DFT results

Calculations on N4 Nb1 Ta3 (No. 25) with r²SCAN yield a unit cell volume of 86.34 Å³ and a number of formula units Z of 1.

With r²SCAN, we obtain for Cd2 Mg1 Sb2 (No. 164) a unit cell volume of 133.8 Å³ and a number of atoms in the cell of 5.

Calculations on K1 O3 Os1 (No. 65) with r²SCAN yield a unit cell volume of 251.8 Å³ and a number of atoms in the cell of 20.

With GGA-PBE, we obtain for La1 Rb2 Se4 U1 (No. 10) a volume of the conventional unit cell of 267.7 Å³ and a number of formula units Z of 1.

With r²SCAN, we obtain for fcc Cu a unit cell volume (4 atoms) of 46.03 Å³.

Calculations on K1 La1 O2 (No. 166) with LDA yield a conventional cell volume (hexagonal axes, 12 atoms) of 210.1 Å³.

Calculations on MnPtH6 (R-3) with GGA-PBEsol yield a cell volume (hexagonal axes, 24 atoms) of 190.1 Å³.

With r²SCAN+rVV10, we obtain for Br1 F1 Ga2 La5 Ni2 Pt1 Si3 (No. 156) a conventional cell volume of 328.8 Å³ and a number of formula units Z of 1.

Calculations on CdPb3Se3Te (R3m) with r²SCAN+SOC yield a conventional cell volume (hexagonal axes, 24 atoms) of 787.6 Å³ and a volume per atom of 32.82 Å³.

Calculations on wurtzite BP (No. 186) with GGA-PBE yield a unit cell volume of 47.04 Å³ and a number of formula units Z of 2.

Calculations on Mg3 Ni1 O4 (No. 139) with r²SCAN+U yield a volume of the conventional unit cell (Z = 2) of 148.2 Å³.

Calculations on Ca3Al3TaSi2O14 (P321) with r²SCAN yield a unit-cell volume (23 atoms) of 273.5 Å³ and a volume per atom of 11.89 Å³.

Calculations on In1 Pd3 (No. 221) with r²SCAN yield a volume of the unit cell (4 atoms) of 64.24 Å³.

Calculations on Hg1 Ti1 (No. 123) with r²SCAN yield a volume of the unit cell of 37.10 Å³ and a number of formula units Z of 1.

With GGA-PBE, we obtain for Hf2 O8 Si1 Zr1 (No. 160) a unit-cell volume (hexagonal axes, Z = 3) of 373.2 Å³.

With GGA-PBEsol, we obtain for Ba1 Mn1 P1 Sb1 (No. 139) a conventional cell volume (16 atoms) of 398.2 Å³.

Calculations on Ba2 Ir2 S5 (No. 1) with r²SCAN yield a unit cell volume of 492.3 Å³ and a number of atoms in the cell of 18.

With r²SCAN, we obtain for Al2 Ga1 P3 (No. 9) a cell volume (24 atoms) of 491.3 Å³.

With r²SCAN, we obtain for As1 Au1 Ca1 (No. 194) a conventional cell volume of 134.2 Å³ and a number of atoms in the cell of 6.

Calculations on Ge4 Ni1 Os1 Y2 (No. 38) with GGA-PBEsol yield a unit-cell volume of 291.3 Å³ and a number of formula units Z of 2.

Calculations on As2Te3 (C2/m) with LDA yield a cell volume V (10 atoms) of 276.9 Å³.

Calculations on In2PSb (Cm) with GGA-PBEsol yield a volume of the conventional unit cell of 474.7 Å³ and a number of formula units Z of 4.

With r²SCAN, we obtain for chalcopyrite CuInTe2 a conventional cell volume (16 atoms) of 485.1 Å³.

Calculations on LaBi (Fm-3m) with r²SCAN yield a volume of the unit cell of 295.7 Å³, a number of atoms in the cell of 8 and a volume per atom of 36.96 Å³.